{"formula": "CGe2Ta4", "sg": "Pbam, #55", "xc": "r²SCAN", "C 2p electron count per atom (filled states)": 3.3, "mean energy of the filled carbon 2p states measured from the Fermi level [eV]": -4.92}
{"formula": "Fe8Nb3Rh", "sg": "P3m1, #156", "xc": "r²SCAN", "Nb 4d electron count per atom (filled states)": 4.3, "mean energy of the filled niobium 4d states measured from the Fermi level [eV]": -2.57, "Fe 3d electron count per atom (filled states)": 6.7, "mean energy of the filled iron 3d states measured from the Fermi level [eV]": -2.66, "Rh 4d electron count per atom (filled states)": 8.3, "mean energy of the filled rhodium 4d states measured from the Fermi level [eV]": -2.84}
{"formula": "Pb3EuI8", "sg": "R-3m", "xc": "r²SCAN+rVV10", "Pb 6s electron count per atom (filled states)": 2.0, "normalized first moment of the occupied Pb 6s projected density of states about the VBM [eV]": -9.04, "Pb 6p electron count per atom (filled states)": 1.6, "Eu 5d electron count per atom (filled states)": 1.3, "Eu 4f electron count per atom (filled states)": 7.0, "normalized first moment of the occupied Eu 4f projected density of states about the VBM [eV]": -0.13}
{"formula": "Rb2NaInSb2", "sg": "Ibam", "xc": "r²SCAN+rVV10", "Rb 4p electron count per atom (filled states)": 6.0, "normalized first moment of the occupied Rb 4p projected density of states about the VBM [eV]": -12.02, "In 5s electron count per atom (filled states)": 1.1, "normalized first moment of the occupied In 5s projected density of states about the VBM [eV]": -5.44, "In 5p electron count per atom (filled states)": 1.9, "Sb 5s electron count per atom (filled states)": 1.6}
{"formula": "silicon(IV) selenide", "sg": "P21/c, #14", "xc": "r²SCAN+rVV10", "Si 3p electron count per atom (filled states)": 2.3, "Se 4p electron count per atom (filled states)": 4.4, "normalized first moment of the occupied Se 4p projected density of states about the VBM [eV]": -2.24}
{"formula": "Sc4InBiO", "sg": "Cmcm", "xc": "r²SCAN", "Bi 6s electron count per atom (filled states)": 1.6, "mean energy of the filled bismuth 6s states measured from the Fermi level [eV]": -11.95, "Bi 6p electron count per atom (filled states)": 3.9, "mean energy of the filled bismuth 6p states measured from the Fermi level [eV]": -3.50, "O 2p electron count per atom (filled states)": 4.9, "mean energy of the filled oxygen 2p states measured from the Fermi level [eV]": -6.82}
{"formula": "C12H9ClN2O4S", "sg": "Cc, #9", "xc": "r²SCAN+rVV10", "C 2p electron count per atom (filled states)": 2.8, "normalized first moment of the occupied C 2p projected density of states about the VBM [eV]": -4.66, "H 1s electron count per atom (filled states)": 0.7, "normalized first moment of the occupied H 1s projected density of states about the VBM [eV]": -5.91, "O 2p electron count per atom (filled states)": 4.6, "normalized first moment of the occupied O 2p projected density of states about the VBM [eV]": -3.62}
{"formula": "manganese gallium oxide", "sg": "I-4, #82", "xc": "r²SCAN+U", "Mn 3d electron count per atom (filled states)": 5.2, "normalized first moment of the occupied Mn 3d projected density of states about the VBM [eV]": -2.16, "Ga 4s electron count per atom (filled states)": 0.5, "normalized first moment of the occupied Ga 4s projected density of states about the VBM [eV]": -6.33, "Ga 4p electron count per atom (filled states)": 0.8, "normalized first moment of the occupied Ga 4p projected density of states about the VBM [eV]": -4.10}
{"formula": "LiThPdGe2", "sg": "I-4m2", "xc": "r²SCAN", "Th 6d electron count per atom (filled states)": 2.8, "mean energy of the filled thorium 6d states measured from the Fermi level [eV]": -2.46, "Th 5f electron count per atom (filled states)": 0.5, "mean energy of the filled thorium 5f states measured from the Fermi level [eV]": -1.72, "Pd 4d electron count per atom (filled states)": 9.2, "mean energy of the filled palladium 4d states measured from the Fermi level [eV]": -3.51}
{"formula": "plutonium(VI) oxide", "sg": "Pm-3m, #221", "xc": "r²SCAN+U", "Pu 6d electron count per atom (filled states)": 1.4, "normalized first moment of the occupied Pu 6d projected density of states about the VBM [eV]": -3.75, "Pu 5f electron count per atom (filled states)": 4.6, "normalized first moment of the occupied Pu 5f projected density of states about the VBM [eV]": -2.46, "O 2p electron count per atom (filled states)": 4.4, "normalized first moment of the occupied O 2p projected density of states about the VBM [eV]": -2.82}
{"formula": "Nb6CrGa", "sg": "Pm-3", "xc": "r²SCAN", "Nb 4d electron count per atom (filled states)": 4.3, "mean energy of the filled niobium 4d states measured from the Fermi level [eV]": -1.90, "Cr 3d electron count per atom (filled states)": 4.9, "mean energy of the filled chromium 3d states measured from the Fermi level [eV]": -1.82, "Ga 4s electron count per atom (filled states)": 1.0, "mean energy of the filled gallium 4s states measured from the Fermi level [eV]": -7.09}
{"formula": "B4Rh4Th", "sg": "P42/nmc, #137", "xc": "r²SCAN", "B 2p electron count per atom (filled states)": 2.4, "mean energy of the filled boron 2p states measured from the Fermi level [eV]": -4.58}